First-principles data

Calculations on orthorhombic SnAg2BaO4 (space group I222) with PBEsol+D3(BJ) yield a calculated bandgap of 0.00 eV. With DFT (r2SCAN), we obtain for tetragonal Zn2Na2KF7 (space group I4/mmm) a mean atomic volume of 13.2 Å³ per atom. With r2SCAN+rVV10, we obtain for Hg2CdBe3Te6 (space group Fdd2) a magnetization M of 0.00 μ_B/atom. Calculations on monoclinic Al4CrC4 (space group P21/m) (double counting: fixed, bands: r2scan, kelvin: 600) with r2SCAN+DMFT at 600 K with a fixed double counting yield a magnetic-ion contribution to the states at the poorer edge of the DMFT gap (0 if there is no gap or a wide band sets it) of 0.00 %.